## cubic NbAu3Te4 [P-43m, no. 215], -2% equibiaxial strain in (110)
r2SCAN results
remark: without LO-TO splitting
highest phonon wavenumber at q = 0 (without LO–TO splitting): 228 cm^-1

## Y6MgSi2S14 [P3]
r2SCAN results
principal EFG component Vzz at the Mg site: 0.138 ×10²¹ V/m²
asymmetry parameter η of the Mg EFG tensor: 0.00
absolute value of eQV_zz/h at the magnesium nucleus: 0.666 MHz
highest NQR transition frequency for Mg: 0.200 MHz

## tetragonal Pt4Ca2P3 [I-4m2, no. 119]
r2SCAN results
⟨V_Bader⟩(Ca): 12.6 Å^3
⟨V_Bader⟩(Pt): 22.0 Å^3
⟨V_Bader⟩(P): 15.8 Å^3

## orthorhombic ordered Sr0.5Ca0.5Zn [Pmc21, no. 26]
r2SCAN results
ΔHf: -0.22 eV atom⁻¹

## La2NS [R-3m]
r2SCAN results
wavelength of the reflectance dip: 610 nm
dip reflectivity R_dip: 5 %

## CrNiRu3 [P21/m]
r2SCAN + spin-orbit coupling results
μ_orb of Cr (spins ∥ b): -0.003 Bohr magnetons

## h-BN [P63/mmc], N on B's site next to a vacancy of B
HSE06 results
magnetic moment (q = +1): 2 Bohr magnetons
magnetic moment (q = 0): 1 Bohr magnetons
magnetic moment (q = -2): 1 Bohr magnetons

## R-3m PdCoO2(01-12) on Cmc21 SrBi2Ta2O9(110)
r2SCAN+rVV10 results
remark: this method failed a lab check: work of separation
work of separation: 1.06 J m⁻²

## rhombohedral Np3CeCs2O12 [R-3m, no. 166]
r2SCAN results
formation energy relative to the convex hull: 3 meV per atom
cohesive energy (E_coh): 5.93 eV atom⁻¹
theoretical density: 6.30 g/cm³
DFT+SOC formation energy: -3.065 eV atom⁻¹

## orthorhombic AlScSe3 [Pnma, no. 62], for T = 300 K
r2SCAN+rVV10 results
lattice thermal conductivity κL: 7.5 W m-1 K-1
lattice thermal conductivity κ_pure of isotopically pure material: 7.7 W m-1 K-1
phonon thermal conductivity for a grain size of 100 nm: 4.1 W m-1 K-1
thermal diffusivity α (lattice only): 5.1 mm²/s
heat capacity at constant volume (Cv): 1.48 MJ/(m³ K)
anharmonic linewidth/frequency (heat-capacity-weighted, %): 0.97

## InNaSi2O6 clinopyroxene
r2SCAN results
conduction-band effective mass: 0.45 m_0

## PdSb2S4 [P21/c], electrons
HSE06 + spin-orbit coupling results
thermopower at 600 K for a doping level of 1e+18 cm⁻³: -714 μV K⁻¹
thermopower at 600 K for a doping level of 1e+19 cm⁻³: -516 μV K⁻¹
thermopower at 600 K for a doping level of 1e+20 cm⁻³: -320 μV K⁻¹
thermopower at 600 K for a doping level of 1e+21 cm⁻³: -136 μV K⁻¹

## orthorhombic AcRb2F6 [Immm, no. 71]
r2SCAN results
total spin moment (SOC included): 0.65 μB per formula unit

## orthorhombic ordered Hg0.25Zn0.75Te(110) slab [Pmn21, no. 31], top layer ZnTe, then Te
r2SCAN+rVV10 results
out-of-plane displacement of outer zinc atoms (positive away from the slab centre): -0.64 Å
out-of-plane displacement of outer tellurium atoms (positive away from the slab centre): 0.14 Å

## rhombohedral SrBa2PoO6 [R-3, no. 148]
r2SCAN results
ΔHf: -2.33 eV atom⁻¹

## tetragonal SnAuRuTi [I-4m2, no. 119]
PBEsol results
theoretical density: 11.87 g/cm³
avg. NN distance rNN: 2.830 Å
a: 4.057 Å
c lattice constant: 7.895 Å
mean bond length between the Au site and its 12 nearest neighbours: 2.843 Å

## orthorhombic Hf3PN6 [Cmc21, no. 36], negative charge carriers (e⁻)
HSE06 + spin-orbit coupling results
thermopower at 300 K for a doping level of 1e+18 cm⁻³: 1 μV K⁻¹
thermopower at 300 K for a doping level of 1e+19 cm⁻³: 1 μV K⁻¹
thermopower at 300 K for a doping level of 1e+20 cm⁻³: 3 μV K⁻¹
thermopower at 300 K for a doping level of 1e+21 cm⁻³: 11 μV K⁻¹

## BaScRhO6 [P312]
MACE-MPA-0 (machine-learned potential) results
V/N: 16.3 Å^3/atom

## trigonal NiCoFeMn(11-20) slab [P3m1, no. 156], 6.1 Å thick layer
PBEsol results
remark: doubtful: the cells may differ in a second way, such as a distortion that only some of them made, so their differences needn't come from the stated change
avg. NN distance rNN: 2.344 Å
film thickness t from the outermost nuclear positions: 5.754 Å

## tetragonal Cu2AgSbS4 [I-42m, no. 121], silicon-on-antimony substitution, defect formation energy minimized over growth conditions
r2SCAN with HSE06 band edges results
remark: further charges may be stable
ΔEf(q = -1) with the Fermi energy at the VBM: 0.59 eV

## monoclinic Ga3Y5 [C2/m, no. 12]
r2SCAN results
avg. Bader charge (Y): 1.33 e
avg. Bader charge (Ga): -2.21 e

## Hf4CoCuAs2 [Pm]
r2SCAN results
principal EFG component Vzz at the Co site: -5.81 ×10²¹ V/m²
asymmetry parameter η of the Co EFG tensor: 0.17
absolute value of eQV_zz/h at the cobalt nucleus: 59.0 MHz
highest NQR transition frequency for Co: 12.6 MHz
principal EFG component Vzz at the Cu site: -4.06 ×10²¹ V/m²
asymmetry parameter η of the Cu EFG tensor: 0.80

## rhombohedral yttrium orthoaluminate (YAlO3) [R-3c, no. 167]
HSE06 results
theoretical energy band gap: 6.75 eV

## orthorhombic ZnCu4Ti [Pmmm, no. 47]
r2SCAN results
number of electrons in occupied 3d states per Ti atom: 3.1
band center ε_3d − EF of occupied Ti states: -1.84 eV
number of electrons in occupied 3d states per Cu atom: 9.7
band center ε_3d − EF of occupied Cu states: -3.36 eV
number of electrons in occupied 3d states per Zn atom: 10
band center ε_3d − EF of occupied Zn states: -7.71 eV

## diamond cubic Si [Fd-3m], at 300 K
r2SCAN results
lattice thermal conductivity κL: 160 W m-1 K-1
lattice thermal conductivity κ_pure of isotopically pure material: 170 W m-1 K-1
phonon thermal conductivity for a grain size of 100 nm: 45 W m-1 K-1
thermal diffusivity α (lattice only): 98 mm²/s
heat capacity at constant volume (Cv): 1.63 MJ/(m³ K)
anharmonic linewidth/frequency (heat-capacity-weighted, %): 0.28
measured: thermal conductivity 148 W/(m K) (diamond)

## Ni3Ge0.75Sn0.25 [Pm-3m, no. 221], random solid solution
r2SCAN results
V/N: 11.4 Å^3/atom

## hexagonal Cd2Gd(11-20) slab [P6/mmm, no. 191], 4.9 Å thick layer
LDA+U+SOC results
total magnetic moment per atom: 2.56 μB per atom

## Ti5ON4 [Immm]
r2SCAN results
remark: metallic, and in good metals electrons carry most of the heat
Wiedemann–Franz estimate of the electron thermal conductivity in PBEsol at 300 K: 30 W m-1 K-1
Pugh's ductility index (B/G): 1.62
longitudinal sound velocity: 9.70 km/s
vt: 5.65 km/s
average acoustic velocity: 6.26 km/s
θD: 879 K
κL,min: 2.6 W m-1 K-1

## TiCoRhSn [F-43m]
r2SCAN results
onset of interband transitions: 0.75 eV
solar absorptance αs (opaque): 49 %
daylight transmittance of a 10 nm film: 15 %
avg. Im ε_inter for λ from 800 to 2500 nm: 13

## tetragonal Zn6AuNi [P4/mmm, no. 123], neutral oxygen interstitial, supercell size: 32 atoms
HSE06 results
density of electronic states g(E) within roughly 0.4 eV on either side of the Fermi level: 0.223 states/eV per atom

## monoclinic Ni2Ca3Ge4 [C2/m, no. 12]
r2SCAN results
closest Ni–Ge contact distance: 2.27 Å
closest Ca–Ge contact distance: 3.14 Å

## triclinic MgH2F14As2 [P-1, no. 2]
HSE06 results
theoretical lowest direct bandgap: 7.98 eV
theoretical E_gap with SO coupling: 7.96 eV